| Crystal | Space group | Method | Result |
|---|---|---|---|
| In3AlP4 | P-43m | r2SCAN shifted to the HSE06 gap | RI (long-wavelength limit) 2.93; ε∞ 8.56; refractive index at a wavelength of 589 nm 3.36; lowest photon energy with direct absorption coefficient α_dir ≥ 1 μm⁻¹ 2.04 eV; calculated offset of the absorption onset above the band gap 0.03 eV; lowest photon energy with direct absorption coefficient α_dir ≥ 10 μm⁻¹ 3.05 eV |
| potassium neptunium chloride (K₃NpCl₇) | Cm | r2SCAN+rVV10 shifted to the HSE06 gap | RI (long-wavelength limit) 1.66; ε∞ 2.75; refractive index at a wavelength of 589 nm 1.69; double refraction at long wavelengths 0.012; double refraction for 589 nm light 0.016; Abbe's number 25 |
| manganese gold oxide (MnAuO₃) | P2₁/m | r2SCAN+U shifted to the HSE06 gap | RI (long-wavelength limit) 2.35; ε∞ 5.52; refractive index at a wavelength of 589 nm 2.47; double refraction at long wavelengths 0.373; double refraction for 589 nm light 0.422; Abbe's number 13 |
| C₁₅H₁₀CsNO₄ | P2₁ | r2SCAN+rVV10 shifted to the HSE06 gap | RI (long-wavelength limit) 1.88; ε∞ 3.54; refractive index at a wavelength of 589 nm 1.99; double refraction at long wavelengths 0.430; double refraction for 589 nm light 0.541; Abbe's number 8.9 |
| barium zinc vanadium fluoride (BaZnVF₇) | P2₁/c | r2SCAN+U shifted to the HSE06 gap | RI (long-wavelength limit) 1.55; ε∞ 2.40; refractive index at a wavelength of 589 nm 1.56; double refraction at long wavelengths 0.017; double refraction for 589 nm light 0.018; Abbe's number 76 |
| C₁₅H₁₄N₂O₆ | P1̄ | r2SCAN+rVV10 shifted to the HSE06 gap | RI (long-wavelength limit) 1.76; ε∞ 3.10; refractive index at a wavelength of 589 nm 1.81; double refraction at long wavelengths 0.305; double refraction for 589 nm light 0.353; Abbe's number 19 |
| rubidium zirconium fluoride (Rb₅Zr₂F₁₃) | C2/m | r2SCAN shifted to the HSE06 gap | RI (long-wavelength limit) 1.45; ε∞ 2.09; refractive index at a wavelength of 589 nm 1.45; double refraction at long wavelengths 0.011; double refraction for 589 nm light 0.012; Abbe's number 88 |
| silver lead gold chloride (Ag₂PbAuCl₆) | P1̄ | r2SCAN+rVV10 shifted to the HSE06 gap | RI (long-wavelength limit) 2.20; ε∞ 4.85; refractive index at a wavelength of 589 nm 2.00; double refraction at long wavelengths 0.317; double refraction for 589 nm light 0.453; lowest photon energy with direct absorption coefficient α_dir ≥ 1 μm⁻¹ 1.57 eV |
| lanthanum uranium sulfide (La₂US₅) | Pnma | r2SCAN shifted to the HSE06 gap | RI (long-wavelength limit) 2.65; ε∞ 7.02; refractive index at a wavelength of 589 nm 2.90; double refraction at long wavelengths 0.129; double refraction for 589 nm light 0.113; lowest photon energy with direct absorption coefficient α_dir ≥ 1 μm⁻¹ 1.75 eV |
| C₅H₅BBrF₄N | C2/c | r2SCAN+rVV10 shifted to the HSE06 gap | RI (long-wavelength limit) 1.63; ε∞ 2.66; refractive index at a wavelength of 589 nm 1.67; double refraction at long wavelengths 0.346; double refraction for 589 nm light 0.387; Abbe's number 26 |
| LiTlSrBr4 | P21/m | r2SCAN shifted to the HSE06 gap with spin–orbit coupling | RI (long-wavelength limit) 1.91; ε∞ 3.65; refractive index at a wavelength of 589 nm 1.97; double refraction at long wavelengths 0.070; double refraction for 589 nm light 0.077; Abbe's number 23 |
| sodium strontium zinc antimonide (Na₂SrZnSb₂) | Pmc2₁ | r2SCAN+rVV10 shifted to the HSE06 gap | RI (long-wavelength limit) 3.26; ε∞ 10.6; refractive index at a wavelength of 589 nm 4.11; double refraction at long wavelengths 0.149; double refraction for 589 nm light 0.539; lowest photon energy with direct absorption coefficient α_dir ≥ 1 μm⁻¹ 0.82 eV |
| double perovskite Sr₂CdWO₆ | P2₁/c | r2SCAN shifted to the HSE06 gap | RI (long-wavelength limit) 2.07; ε∞ 4.27; refractive index at a wavelength of 589 nm 2.12; double refraction at long wavelengths 0.012; double refraction for 589 nm light 0.014; Abbe's number 26 |
| C₁₆H₁₈ClNO₂S | P1̄ | r2SCAN+rVV10 shifted to the HSE06 gap | RI (long-wavelength limit) 1.73; ε∞ 2.99; refractive index at a wavelength of 589 nm 1.76; double refraction at long wavelengths 0.157; double refraction for 589 nm light 0.172; Abbe's number 31 |
| PdP₃O₉ | P1̄ | r2SCAN shifted to the HSE06 gap | RI (long-wavelength limit) 1.72; ε∞ 2.97; refractive index at a wavelength of 589 nm 1.78; double refraction at long wavelengths 0.100; double refraction for 589 nm light 0.120; lowest photon energy with direct absorption coefficient α_dir ≥ 1 μm⁻¹ 2.65 eV |
| francium potassium gadolinium fluoride (Fr₂KGdF₆) | P1̄ | r2SCAN shifted to the HSE06 gap | RI (long-wavelength limit) 1.51; ε∞ 2.27; refractive index at a wavelength of 589 nm 1.51; double refraction at long wavelengths 0.000; double refraction for 589 nm light 0.000; Abbe's number 90 |
| PbPuF6 | R-3m | r2SCAN shifted to the HSE06 gap | RI (long-wavelength limit) 1.48; ε∞ 2.18; refractive index at a wavelength of 589 nm 1.49; double refraction at long wavelengths 0.021; double refraction for 589 nm light 0.022; Abbe's number 37 |
| manganese borohydride | I4₁/acd | r2SCAN shifted to the HSE06 gap | RI (long-wavelength limit) 1.71; ε∞ 2.94; refractive index at a wavelength of 589 nm 1.74; double refraction at long wavelengths 0.021; double refraction for 589 nm light 0.023; Abbe's number 40 |
| Li₂SeO₄·H₂O | P2₁ | r2SCAN shifted to the HSE06 gap | RI (long-wavelength limit) 1.56; ε∞ 2.43; refractive index at a wavelength of 589 nm 1.57; double refraction at long wavelengths 0.019; double refraction for 589 nm light 0.020; Abbe's number 61 |
| K₂Hg₂TeO₆ | C2/m | r2SCAN shifted to the HSE06 gap | RI (long-wavelength limit) 1.94; ε∞ 3.75; refractive index at a wavelength of 589 nm 2.02; double refraction at long wavelengths 0.176; double refraction for 589 nm light 0.214; lowest photon energy with direct absorption coefficient α_dir ≥ 1 μm⁻¹ 2.61 eV |
| Ca₅As₄P₄ | C2/m | r2SCAN shifted to the HSE06 gap | RI (long-wavelength limit) 2.97; ε∞ 8.81; refractive index at a wavelength of 589 nm 3.57; double refraction at long wavelengths 0.181; double refraction for 589 nm light 0.269; lowest photon energy with direct absorption coefficient α_dir ≥ 1 μm⁻¹ 2.11 eV |
| francium aluminum sulfide (FrAl₅S₈) | C2/m | r2SCAN shifted to the HSE06 gap | RI (long-wavelength limit) 2.39; ε∞ 5.72; refractive index at a wavelength of 589 nm 2.49; double refraction at long wavelengths 0.037; double refraction for 589 nm light 0.047; Abbe's number 19 |
| sodium dysprosium thulium telluride (Na₃Dy₂TmTe₆) | C2/m | r2SCAN+rVV10 shifted to the HSE06 gap | RI (long-wavelength limit) 2.61; ε∞ 6.82; refractive index at a wavelength of 589 nm 2.93; double refraction at long wavelengths 0.173; double refraction for 589 nm light 0.308; lowest photon energy with direct absorption coefficient α_dir ≥ 1 μm⁻¹ 2.92 eV |
| Yb₂Ti(BO₃)₂ | C2/m | r2SCAN+U shifted to the HSE06 gap | RI (long-wavelength limit) 2.21; ε∞ 4.87; refractive index at a wavelength of 589 nm 2.78; double refraction at long wavelengths 0.195; double refraction for 589 nm light 0.355; lowest photon energy with direct absorption coefficient α_dir ≥ 1 μm⁻¹ 2.01 eV |
| C₁₆H₁₂ClNO₂S | Cc | r2SCAN+rVV10 shifted to the HSE06 gap | RI (long-wavelength limit) 1.92; ε∞ 3.68; refractive index at a wavelength of 589 nm 2.20; double refraction at long wavelengths 0.348; double refraction for 589 nm light 0.568; lowest photon energy with direct absorption coefficient α_dir ≥ 1 μm⁻¹ 2.27 eV |
| C7H15NO5 | P21 | r2SCAN+rVV10 shifted to the HSE06 gap | RI (long-wavelength limit) 1.61; ε∞ 2.58; refractive index at a wavelength of 589 nm 1.62; double refraction at long wavelengths 0.012; double refraction for 589 nm light 0.012; Abbe's number 74 |
| Cs₂RbOF | Cmcm | r2SCAN+rVV10 shifted to the HSE06 gap | RI (long-wavelength limit) 1.74; ε∞ 3.02; refractive index at a wavelength of 589 nm 1.78; double refraction at long wavelengths 0.080; double refraction for 589 nm light 0.093; Abbe's number 19 |
| Rb6NiSi2O8 | P-1 | r2SCAN+U shifted to the HSE06 gap | RI (long-wavelength limit) 1.61; ε∞ 2.61; refractive index at a wavelength of 589 nm 1.63; double refraction at long wavelengths 0.056; double refraction for 589 nm light 0.064; Abbe's number 47 |
| YAc3P2N6 | P-3m1 | r2SCAN shifted to the HSE06 gap | RI (long-wavelength limit) 2.58; ε∞ 6.63; refractive index at a wavelength of 589 nm 2.80; double refraction at long wavelengths 0.043; double refraction for 589 nm light 0.035; lowest photon energy with direct absorption coefficient α_dir ≥ 1 μm⁻¹ 2.36 eV |
| Pb₂Cu₁₀O₄(SeO₃)₄Cl₇ | Cm | r2SCAN+rVV10 shifted to the HSE06 gap | RI (long-wavelength limit) 1.97; ε∞ 3.89; refractive index at a wavelength of 589 nm 2.06; double refraction at long wavelengths 0.086; double refraction for 589 nm light 0.118; Abbe's number 11 |
| Rb2UPu2Se6 | C2/m | r2SCAN+rVV10 shifted to the HSE06 gap | RI (long-wavelength limit) 2.37; ε∞ 5.61; refractive index at a wavelength of 589 nm 2.97; double refraction at long wavelengths 0.459; double refraction for 589 nm light 1.323; lowest photon energy with direct absorption coefficient α_dir ≥ 1 μm⁻¹ 1.85 eV |
| manganese oxide (Mn₅O₈) | C2/m | r2SCAN+U shifted to the HSE06 gap | RI (long-wavelength limit) 2.23; ε∞ 4.97; refractive index at a wavelength of 589 nm 2.35; double refraction at long wavelengths 0.328; double refraction for 589 nm light 0.377; lowest photon energy with direct absorption coefficient α_dir ≥ 1 μm⁻¹ 3.10 eV |